DFT (r2SCAN) predicts that tetragonal AlHf2 (I4/mcm, No. 140) (in the Hf2Si lattice) (remark: without LO-TO splitting) has a highest optical phonon frequency at Γ of 445 1/cm.

r2SCANh predicts that tetragonal Zn5TeSe4 (I-4, No. 82) (remark: without LO-TO splitting) has a highest optical phonon frequency at Γ of 220 1/cm.